{"formula": "YTiS", "sg": "P4/nmm", "xc": "TM", "volume [Å^3/atom]": 20.4}
{"formula": "CoIrNbRu", "sg": "#47", "xc": "MACE-MPA-0 (machine-learned potential)", "volume [Å^3/atom]": 14.1}
{"formula": "Mg(BF4)2", "sg": "C2/m", "xc": "r²SCAN+rVV10", "volume [Å^3/atom]": 11.2}
{"formula": "Cl₆KLi₂V", "sg": "#148", "xc": "r²SCAN+U+rVV10", "volume [Å^3/atom]": 24.4}